Computed values

DFT-r2SCAN predicts that AgGaSe2 in C2/m has a unit cell volume (Z = 2) of 162.3 Å³.
DFT-r2SCAN gives Mo2CoNiPt3 in Pmmn a unit-cell volume of 977.2 Å³ and a number of atoms in the cell of 70.
DFT-PBE gives wurtzite SiGe a cell volume of 88.30 Å³ and a number of formula units Z of 2.
MACE-MPA-0 (a learned potential that was trained on PBE), at its own relaxed structure and not DFT's gives CsCl-type LaAg in Pm-3m a unit cell volume (2 atoms) of 56.26 Å³.
PBE+D3 predicts that Sb2Te3 in R-3m has a unit cell volume (hexagonal axes, 15 atoms) of 492.3 Å³.
DFT-PBEsol predicts that L10 TiGa in P4/mmm has a cell volume (2 atoms) of 30.19 Å³.
r²SCAN+rVV10 predicts that PtWSe3 in Pm has a cell volume V (Z = 2) of 218.7 Å³ and a volume per atom of 21.87 Å³.
DFT-r2SCAN gives ZrIrP in Imm2 a unit cell volume (Z = 4) of 195.0 Å³.
PET-MAD-S 1.6 (machine-learned potential) gives HfZr2TiN4 in C2/m a unit cell volume of 182.7 Å³ and a number of formula units Z of 2.
DFT-r2SCAN gives KVSb in P4/nmm a volume of the unit cell (6 atoms) of 177.7 Å³.
DFT-HSE06 gives MgSc2Pd3 in P4/mmm a volume of the conventional unit cell of 104.3 Å³, a number of atoms in the cell of 6 and a volume per atom of 17.39 Å³.
DFT (LDA) gives dolomite (CaMgC2O6) a volume of the conventional unit cell (hexagonal axes, Z = 3) of 305.7 Å³ and a volume per atom of 10.19 Å³.
DFT-HSE06 gives Sn3ZnSe4 in Amm2 a cell volume of 429.5 Å³, a number of atoms in the cell of 16 and a volume per atom of 26.84 Å³.
DFT-PBEsol predicts that δ-WN in P-6m2 has a cell volume V (2 atoms) of 20.18 Å³ and a volume per atom of 10.09 Å³.
MACE-MPA-0 (machine-learned potential) gives Li2PbTa2O7 in I4/mmm a unit cell volume (24 atoms) of 298.9 Å³.
optB86b-vdW predicts that HgCl2 in Pnma has a conventional cell volume of 325.9 Å³, a number of atoms in the cell of 12 and a volume per atom of 27.16 Å³.
PET-MAD-S 1.6 (machine-learned potential) gives InGa3Al2N6 in P31m a unit cell volume (12 atoms) of 139.6 Å³ and a volume per atom of 11.63 Å³.
WC predicts that Pd2Ni2GeSi in P4mm has a volume of the conventional unit cell of 78.08 Å³, a number of formula units Z of 1 and a volume per atom of 13.01 Å³.
mBEEF gives NaBiSeTe in R3m a unit cell volume (hexagonal axes, Z = 3) of 354.2 Å³.
DFT-r2SCAN gives NaRhBr6 in R-3 a volume of the unit cell (hexagonal axes) of 660.4 Å³, a number of formula units Z of 3 and a volume per atom of 27.52 Å³.
PET-OMat-S+D3(BJ) (machine-learned potential) gives MgSnN2 in R-3m a volume of the unit cell (hexagonal axes) of 134.4 Å³ and a number of formula units Z of 3.
OFR2 predicts that MgAg3 in Pmmm has a volume of the unit cell of 68.43 Å³ and a number of formula units Z of 1.
PET-OMat-S (machine-learned potential) predicts that MgSnSb2 in Ima2 has a cell volume (Z = 4) of 441.9 Å³.
DFT-r2SCAN gives BaNi3O4 in Cmmm (remark: not the ground state) a conventional cell volume (Z = 2) of 233.8 Å³.